Na2Tl4(CO3)3 in Cm by DFT (r2SCAN) => unit-cell volume 597.6 Å³, number of formula units Z 2
potassium silicide K4Si23 in Pm-3n by r2SCANh => unit-cell volume 1086 Å³, number of atoms in the cell 54, volume per atom 20.11 Å³